InScYN₃ [P3m1, trigonal] by GGA-PBE → unit cell volume 78.29 Å³, number of formula units Z 1
TlAuS2 [C2/m] by r²SCAN → unit cell volume (8 atoms) 221.5 Å³, volume per atom 27.69 Å³
Al₄CN₂O [I4̄2m, tetragonal] by GGA-PBEsol → unit cell volume (Z = 2) 173.6 Å³
ZnSnO3 [R32] by r²SCAN → unit cell volume (hexagonal axes) 343.0 Å³, number of formula units Z 6, volume per atom 11.43 Å³
InAu₂Lu₂ [P4/mbm, tetragonal] by r²SCAN → unit cell volume (Z = 2) 221.5 Å³
delafossite silver indium oxide by GGA-PBEsol → unit cell volume (hexagonal axes, 12 atoms) 175.4 Å³, volume per atom 14.62 Å³
ZnNiSr₂N [P4/mmm, tetragonal] by WC → unit cell volume (5 atoms) 99.55 Å³
GaNi₃B [R3̄m, rhombohedral] by HSE → unit cell volume (hexagonal axes, Z = 3) 161.4 Å³, volume per atom 10.76 Å³
KBOC (K₃B₆O₁₀Cl) [R3m, rhombohedral] by vdW-DF3-opt2 → unit cell volume (hexagonal axes, 60 atoms) 775.2 Å³
Al₃W₃Nb₂TaTi₃ [Imm2, orthorhombic] by SevenNet-0 (machine-learned potential) → unit cell volume (Z = 2) 396.3 Å³
Lu₂N [R3̄m, rhombohedral] by rVV10 → unit cell volume (hexagonal axes) 170.1 Å³, number of formula units Z 3
Ta4Ga2N [Pbam] by r²SCAN → unit cell volume (Z = 2) 216.0 Å³
GaAuZr₂ [Cmmm, orthorhombic] by GGA-PBEsol → unit cell volume 148.9 Å³, number of atoms in the cell 8, volume per atom 18.61 Å³
PdTeSe [P3m1, trigonal] by r²SCAN → unit cell volume (Z = 1) 67.59 Å³
Hf2NbGeO8 [Cmmm] by MACE-MPA-0 (machine-learned potential) → unit cell volume (Z = 2) 287.9 Å³
MgBi₂S₄ [R3̄m, rhombohedral] by r²SCAN+rVV10 → unit cell volume (hexagonal axes) 499.2 Å³, number of atoms in the cell 21